Cu₂ZnCl₄ (I4̄2m) was studied in AFQMC on cohesion (with the RPA's size correction), where its atomisation energy per atom calculated with AFQMC equals 3.005 eV per atom and its relative correlation contribution to the cohesive energy equals 36 %.